{"formula": "Na₂TaBiSe₆", "sg": "R3̄", "xc": "SOGGA", "density of states within about 0.2 eV of the Fermi energy [states/eV per atom]": 0.617}
{"formula": "Hf₃Ga₂", "sg": "P4/mbm", "xc": "optB88-vdW", "density of states within about 0.2 eV of the Fermi energy [states/eV per atom]": 1.040}
{"formula": "Y₃RuZn", "sg": "Fmmm", "xc": "DFT-r2SCAN", "optical absorption per unit volume of a small spherical particle in water between 400 and 700 nm [μm²/μm³]": 16, "optical absorption per unit volume of a small spherical particle in water between 700 and 1350 nm [μm²/μm³]": 5.8}
{"formula": "MgCdTe₂", "sg": "Pmn2₁", "case": "Cd vacancy", "xc": "r2SCAN+rVV10 with HSE06 band edges", "PL band width W(300 K) for electron capture by the -1 state [eV]": 0.32}
{"formula": "Rh₂Zr₃Cd", "sg": "Fmmm", "xc": "DFT-HSE06", "lowest Γ-point phonon frequency excluding acoustic modes (imaginary reported as negative) [cm-1]": -84.91}
{"formula": "Sc₂NiPt₃Ga₂", "sg": "P3m1", "xc": "DFT-r2SCAN", "mean Bader charge on scandium atoms [e]": 1.70, "mean Bader charge on nickel atoms [e]": -0.41, "mean Bader charge on platinum atoms [e]": -1.33, "mean Bader charge on gallium atoms [e]": 0.49}
{"formula": "MgZn₃Se₄", "sg": "P4̄3m", "xc": "DFT-r2SCAN", "computed direct band gap [eV]": 2.13}
{"formula": "CoIr₂Pd₃", "sg": "R32", "case": "at the lattice parameters of CoNi₂Pd₃", "xc": "DFT-HSE06", "density of states within about 0.2 eV of the Fermi energy [states/eV per atom]": 0.530, "degree of spin polarisation around E_F [%]": -50.72, "largest local spin magnetic moment μ_spin [μ_B]": 2.341}
{"formula": "YNiGa₃", "sg": "I4̄m2", "xc": "DFT-r2SCAN", "computed electronic band gap [eV]": 0.0}
{"formula": "Cu₂ZrTe₃", "sg": "C2/m", "xc": "HSE06 + spin-orbit coupling", "n_i(300 K) [cm⁻³]": 3.5e+17, "n_i(600 K) [cm⁻³]": 5.9e+18, "n_i(900 K) [cm⁻³]": 2e+19}
{"formula": "SrAg2SnSe2S2", "sg": "C2", "case": "at 300 K", "xc": "r2SCAN+rVV10", "lattice contribution to the thermal conductivity parallel to a [W m⁻¹ K⁻¹]": 0.52, "lattice thermal conductivity κ_l in the b direction [W m⁻¹ K⁻¹]": 0.47, "κ_L along c [W m⁻¹ K⁻¹]": 0.70}
{"formula": "Mn₅O₈", "sg": "C2/m", "xc": "r2SCAN+U", "remark": "without LO-TO splitting", "top zone-centre optical mode [cm-1]": 694}
{"formula": "BaMnIrP₂", "sg": "I4̄m2", "xc": "DFT-r2SCAN", "elastic stiffness C11 [GPa]": 133, "elastic stiffness C12 [GPa]": 18.7, "elastic stiffness C13 [GPa]": 60.9, "elastic stiffness C33 [GPa]": 111, "elastic stiffness C44 [GPa]": 38.5, "elastic stiffness C66 [GPa]": 35.8}
{"formula": "GaZrCl", "sg": "P4/nmm", "xc": "DFT-r2SCAN", "density [g/cm3]": 5.44, "decomposition energy ΔE_d (compound minus competing phases) [meV/atom]": 290, "cohesive energy of the solid [eV per atom]": 4.29, "density of states at the Fermi level [per eV per atom]": 0.30}
{"formula": "monoclinic NdNbO₄", "lab value": "static permittivity = 19.6 (ceramic, microwave frequency)", "xc": "DFT-r2SCAN", "static ε_r": 21}
{"formula": "La₃Cu₂Al₃", "sg": "Cmcm", "xc": "DFT-r2SCAN", "reflectance dip wavelength [nm]": 630, "reflectance R(λ_dip) [%]": 57}
{"formula": "La₃Pt₂NiIn₃(101̄0) surface", "sg": "P6̄2m", "case": "6.6 Å slab", "xc": "DFT-HSE06", "electron work function [eV]": 2.6}
{"formula": "Ni₅Sn(100) surface", "sg": "Cmmm", "case": "3.7 Å slab", "xc": "DFT-r2SCAN", "remark": "doubtful", "net spin moment [μB/atom]": 0.5}
{"formula": "Tb₂Co₃Ge₅", "sg": "Ibam", "xc": "DFT-r2SCAN", "G [GPa]": 37.1, "elastic modulus [GPa]": 101, "transverse contraction ratio": 0.36, "density [g/cm3]": 8.84, "inverse volume compressibility [GPa]": 123, "universal anisotropy index (5G_V/G_R + K_V/K_R − 6)": 10}
{"formula": "C14 CaAl₂", "xc": "DFT-r2SCAN", "width of the hyperbolic region [eV]": 0.00, "interband ε_2 averaged over 800–2500 nm": 44}
{"formula": "C₂H₁₄F₄N₂O₂V", "sg": "P1̄", "xc": "r2SCAN+U+rVV10", "E_form [eV per atom]": -1.1}
{"formula": "Cs₃TlHg₂Br₈", "sg": "P3̄m1", "xc": "r2SCAN+rVV10", "5p orbital population per Cs atom (occupied states)": 6.0, "centroid of the occupied Cs 5p PDOS (E_VBM = 0) [eV]": -7.69, "6s orbital population per Tl atom (occupied states)": 1.9, "centroid of the occupied Tl 6s PDOS (E_VBM = 0) [eV]": -3.63, "6p orbital population per Tl atom (occupied states)": 1.0, "5d orbital population per Hg atom (occupied states)": 10}
{"formula": "La₃Cu₃Sb₄", "sg": "I4̄3d", "case": "Zr dopant on a La site", "xc": "DD-RSH-CAM", "ε(0/1+) − E_v [eV]": 0.32, "E_c − ε(0/1+) [eV]": 0.00}
{"formula": "CuSnCl₃(011̄2) surface", "sg": "R3̄c", "xc": "r2SCAN+rVV10", "E_surf [J/m2]": 0.2}